I4 Sn1 [I-42m, tetragonal]
functional: PBEsol+D3(BJ)
conventional cell volume (Z = 2): 395.4 Å³

Al1 La2 Zn1 [Cmmm, orthorhombic]
functional: PET-MAD-S 1.6 (machine-learned potential)
cell volume (8 atoms): 215.2 Å³

Hf1 Ni1 Pb5 [P4/mmm, tetragonal]
functional: MACE-MPA-0 (machine-learned potential)
unit cell volume (Z = 1): 182.5 Å³

4H-PbI2 [P63mc]
functional: PBE+D3(BJ)
cell volume (Z = 2): 251.8 Å³

Ta2Co3Cu [R-3m]
functional: GGA-PBEsol
unit cell volume (hexagonal axes, 18 atoms): 223.9 Å³
volume per atom: 12.44 Å³

Cu1 Li1 O6 V2 [C2/c, monoclinic]
functional: PBE+U
unit cell volume: 658.8 Å³
number of atoms in the cell: 40

Au1 Be2 Ta2 [P4/mbm, tetragonal]
functional: r²SCAN
cell volume (10 atoms): 135.4 Å³
volume per atom: 13.54 Å³

Cs2 O1 [R-3m, rhombohedral]
functional: GGA-PBE
volume of the conventional unit cell (hexagonal axes): 355.9 Å³
number of formula units Z: 3

Hf2 O6 Si1 [P-1, triclinic]
functional: r²SCAN
cell volume V (Z = 8): 799.9 Å³
volume per atom: 11.11 Å³

Cu1 Ga1 Mn1 O3 [P3m1, trigonal]
functional: r2SCAN+U
volume of the conventional unit cell (Z = 1): 69.48 Å³
volume per atom: 11.58 Å³

Er7Ni2Te2 [Imm2]
functional: r2SCAN+rVV10
cell volume V: 551.8 Å³
number of atoms in the cell: 22
volume per atom: 25.08 Å³

Ru1 Sb1 Th1 [F-43m, cubic]
functional: GGA-PBE
volume of the unit cell: 301.4 Å³
number of formula units Z: 4

TiMo3S4Te4 [P3m1]
functional: rVV10
cell volume (Z = 1): 268.8 Å³
volume per atom: 22.40 Å³

Ca4 Cd4 Ge3 Si1 [I4mm, tetragonal]
functional: r²SCAN
conventional cell volume: 566.0 Å³
number of formula units Z: 2
volume per atom: 23.58 Å³

Ge1 O2 [I41/amd, tetragonal]
functional: LDA
unit cell volume: 123.6 Å³
number of atoms in the cell: 12
volume per atom: 10.30 Å³

B7 Be7 Os3 [Cm, monoclinic]
functional: r²SCAN
unit cell volume (Z = 2): 272.7 Å³
volume per atom: 8.020 Å³

Cu6 Mo1 S4 Se4 Sn1 [Imm2, orthorhombic]
functional: r2SCAN+rVV10
unit cell volume (32 atoms): 660.3 Å³
volume per atom: 20.63 Å³

Cu1 O6 V2 [P-1, triclinic]
functional: r²SCAN
volume of the conventional unit cell (9 atoms): 110.5 Å³
volume per atom: 12.27 Å³

Ta6MoW4Ir [Imm2]
functional: GGA-PBEsol
unit cell volume: 392.2 Å³
number of atoms in the cell: 24

Ag4 Au2 Pd4 Po4 Te7 [R-3m, rhombohedral]
functional: r2SCAN+rVV10
unit-cell volume (hexagonal axes): 1530 Å³
number of formula units Z: 3
volume per atom: 24.28 Å³

Am(BF4)3 [P63/m]
functional: r²SCAN
unit-cell volume: 407.7 Å³
number of formula units Z: 2

half-Heusler HfPtPb [F-43m]
functional: HSE
volume of the conventional unit cell (12 atoms): 262.9 Å³

Cd1 Pb5 Se8 Sn2 [Cm, monoclinic]
functional: r²SCAN
cell volume: 902.6 Å³
number of formula units Z: 2

Cu1 Pd1 Sr2 [R3m, rhombohedral]
functional: WC
unit cell volume (hexagonal axes): 362.2 Å³
number of atoms in the cell: 12